Simulation summary

Calculations on K2PaF6 in P-62m with r2SCAN shifted to the HSE06 gap yield an onset of direct absorption at 1 per μm of 3.15 eV, a calculated onset above band gap of 0.00 eV, an onset of direct absorption at 10 per μm of 8.47 eV, a direct absorption at 589 nm of 0.00 per μm and an efficiency of an ideal solar cell 0.5 μm thick by direct absorption of 1.5 %. With r2SCAN+U shifted to the HSE06 gap, we obtain for Na4Sc3CrO8 in R-3m an onset of direct absorption at 1 per μm of 5.29 eV, a calculated onset above band gap of 0.46 eV, an onset of direct absorption at 10 per μm of 6.12 eV, a direct absorption at 589 nm of 0.00 per μm and an efficiency of an ideal solar cell 0.5 μm thick by direct absorption of 0.0 %.